Simulation summary

Crystal	Space group	System	Theory	Result
Li4O4Pb	No. 63	calculated at 300 K	r2SCAN meta-GGA	100 × F_cubic/F_harmonic at classical thermal displacements 23; percent 4-phonon contribution to τ⁻¹ of heat-carrying phonons 6; coherences' conductivity κC as a percentage of total lattice thermal conductivity 5
Au2In2Sn	No. 164	-	vdW-DF3-opt2	N(E) within ~0.2 eV of EF 0.382 states/eV per atom
CaPRh	No. 109	-	r2SCAN meta-GGA	average atomic basin volume of calcium from Bader analysis 13.0 Å3; average atomic basin volume of rhodium from Bader analysis 22.5 Å3; average atomic basin volume of phosphorus from Bader analysis 21.6 Å3
B4ScV	No. 71	lattice parameters set to ScTaB4 values	r2SCAN+SOC	N(E) within ~0.2 eV of EF 0.214 states/eV per atom